First-principles data

(110) ZnAl$_{2}$GeN$_{4}$ surface [I$\bar{4}$2m], ZnGeN$_{2}$-terminated, with N beneath, from the bulk band edges | HSE06 | surface EA: 2.7 eV
(10$\bar{1}$0) RbCd(CO$_{3}$)F surface [P$\bar{6}$m2], CdF-terminated, with O beneath, from the bulk band edges | HSE06 | surface EA: 3.7 eV
(100) Tl$_{4}$S$_{3}$ surface [P2$_{1}$/c], S-terminated, with 2 Tl beneath, from the bulk band edges | r2SCAN+rVV10 | surface EA: 3.4 eV
(01$\bar{1}$2) calcite-type aluminum orthoborate surface, terminated by a half-occupied layer of BO, with O beneath, from the bulk band edges | HSE06 | surface EA: 1.8 eV
(11$\bar{2}$0) Cs$_{2}$KVF$_{6}$ surface [R$\bar{3}$m], terminated by 2 F, with Cs$_{2}$KVF$_{2}$ beneath, from the bulk band edges | HSE06 | surface EA: 2.0 eV
(100) Pt$_{3}$V$_{2}$S$_{8}$ surface [Pbam], S-terminated, with Pt, S, S, V and S beneath, from the bulk band edges | r²SCAN | surface EA: 5.1 eV
ScBi2AlO6 [P21/c], (010) surface, 8.4 Å film | HISS | surface EA: 2.8 eV
Li2CdSiS4 [Pmn21], (120) surface, ending in Li over S, Cd, half a plane of S and S, from the bulk band edges | r²SCAN | surface EA: 2.9 eV
Te$_{2}$As$_{2}$Se [R$\bar{3}$m], 2D slab, 2 ML | LAK | surface EA: 3.9 eV
SbSe2 [C2/m], (010) surface, ending in SbSe2 over SbSe2, from the bulk band edges | HSE06 | surface EA: 4.2 eV
(010) strontium orthogermanate surface [P2$_{1}$/c], terminated by a half-occupied layer of Sr, with O beneath, from the bulk band edges | r²SCAN | surface EA: 0.2 eV
(11$\bar{1}$) AgGaTeSe surface [Cc], Se-terminated, with Ga beneath, from the bulk band edges | r2SCAN+rVV10 | surface EA: 4.7 eV
CaMg2F6 [C2/m], (010) surface, ending in CaMg2F6 over CaMg2F6, from the bulk band edges | r²SCAN | surface EA: 0.7 eV
(100) Sr$_{4}$Sb$_{2}$O surface [I4mm], 4.9 Å thin film | HSE06 | surface EA: 1.6 eV
elpasolite Cs2NaBiF6(100) slab [Fm-3m, cubic], NaBiF4 termination above Cs2F2, from the bulk band edges | r²SCAN | surface EA: 0.3 eV
(001) monoclinic erbium oxyhydroxide surface, O-terminated, with H beneath, from the bulk band edges | r²SCAN (remark: 4f levels left out) | surface EA: 0.1 eV
SrGeF [R-3m], (11-20) surface, 8.1 Å film | WC | surface EA: 2.5 eV
Ca$_{2}$YW$_{2}$O$_{8}$(AsO$_{4}$) [I4$_{1}$/a], (116) facet, O-terminated, with O, O and O beneath, from the bulk band edges | r²SCAN | surface EA: 3.6 eV
(001) Cs$_{2}$GeSe$_{4}$ surface [C2/m], Se-terminated, with Cs beneath, from the bulk band edges | r2SCAN+rVV10 | surface EA: 2.7 eV
(10$\bar{1}$0) BaZn$_{3}$(BO$_{3}$)$_{2}$F$_{2}$ surface [P$\bar{3}$], terminated by ZnF (out of ZnBF), with O, B (out of ZnBF) and O beneath, from the bulk band edges | HSE06 | surface EA: 2.9 eV
SiS2, sheet | LDA | EA: 5.3 eV
Tl2ZrBr6 [C2/m], (110) surface, 11.9 Å film | r²SCAN (remark: doubtful: the cells may differ in a second way, such as a distortion that only some of them made, so their differences needn't come from the stated change) | surface EA: 4.0 eV
(10$\bar{1}$0) 4H-silicon carbide surface, SiC-terminated, with Si$_{2}$C$_{2}$ beneath, from the bulk band edges | r²SCAN | surface EA: 3.3 eV [observed: SiC (4H, P63mc): surface electron affinity 3.7 eV (approximate)]
(101) stannite Cu$_{2}$CdSiTe$_{4}$ surface [I$\bar{4}$2m], terminated by a half-occupied layer of Cd, with Te beneath, from the bulk band edges | HSE06 | surface EA: 3.9 eV